Computed values

Q: What does HSE06 give for Pd2Au2Al in I4/mmm, no. 139?
A: The calculated band gap E_g is 0.00 eV.

Q: What does HSE06 give for ZnSb2 in P21/c, no. 14?
A: The calculated band gap E_g is 0.89 eV.

Task: estimate the r2SCAN result for Sm2CuAs3O in Pnma (remark: 4f levels left out).
Answer: calculated band gap E_g 0.00 eV

Q: What does HSE06 give for FrEuZnTe3 in Cmcm, no. 63?
A: The calculated band gap E_g is 0.00 eV.

Q: What does HSE06 give for CsK2Na3Cl6 in C2/m?
A: The calculated band gap E_g is 6.24 eV.

Q: What does r2SCAN+U give for PuVF6 in C2/m, no. 12?
A: The calculated band gap E_g is 1.06 eV.

Task: estimate the r2SCAN+SOC result for ordered W0.75Mo0.25Si2 in P4/mmm, no. 123.
Answer: calculated band gap E_g 0.00 eV

Task: estimate the HSE06 result for Be2Zn3S3Te2 in R3m, no. 160.
Answer: calculated band gap E_g 1.47 eV